Simulation summary

According to RPA+ on r2SCAN's orbitals, O$_{i}$ migration in 3C-CSi (net charge 0) (remark: r2SCAN's barrier changed by +0.33 eV from the smaller supercell to the larger, so it may not be converged in the cell's size; this method missed its lab check) has a migration barrier (in all three dimensions) of 2.89 eV. According to r²SCAN, Br$_{i}$ migration in wurtzite OZn (singly negative) has a migration barrier (in all three dimensions) of 0.95 eV. At the RPA+ on HSE06's orbitals level, Mo migration by the interstitial mechanism in GaAs (zinc-blende, charge +2, unpaired electrons: 2) (remark: If the spin changes on the way, to 4 unpaired electrons, the barrier in r2SCAN could be as low as 1.17 eV; If the spin changes on the way, to 4 unpaired electrons, the barrier in HSE06 could be as low as 1.20 eV) shows a migration barrier (in all three dimensions) of 1.69 eV. According to RPA+ on r2SCAN's orbitals, Ga$_{i}$ migration in wurtzite AlN (singly positive) (remark: this method missed its lab check) has a migration barrier (within the (0 0 1) plane) of 0.40 eV. At the RPA+ on r2SCAN's orbitals level, Co$_{i}$ migration in β-Ga$_{2}$O$_{3}$ (triply positive) (remark: r2SCAN's barrier changed by -0.31 eV from the smaller supercell to the larger, so it may not be converged in the cell's size; At the highest saddle the closed shell isn't the lowest electronic state; If the spin changes on the way, to 4 unpaired electrons, the barrier in r2SCAN in the smaller cell could be as low as 1.05 eV; In r2SCAN, in the smaller cell, this record's own spin lies at only 0.96 eV at the highest saddle of the path with 4 unpaired electrons; If the spin changes on the way, to 2 unpaired electrons, the barrier in r2SCAN could be as low as 0.83 eV; If the spin changes on the way, to 2 unpaired electrons, the barrier in HSE06 could be as low as 0.78 eV; In r2SCAN, in the smaller cell, this record's own spin lies at only 0.80 eV at the highest saddle of the path with 2 unpaired electrons; this method missed its lab check) shows a migration barrier (along [0 1 0]) of 1.74 eV. At the r²SCAN level, Sn migration by the interstitial mechanism in TiO2 (anatase, charge +4) (remark: In r2SCAN a form with the displaced host atom further from the guest, or the host further rearranged, lies up to 0.2 eV below the lowest compact form; this method missed its lab check) shows a migration barrier (in all three dimensions) of 1.48 eV. According to HSE06, In migration by the interstitial mechanism in BN (F-43m) (zinc-blende, charge +1) has a migration barrier (in all three dimensions) of 6.42 eV.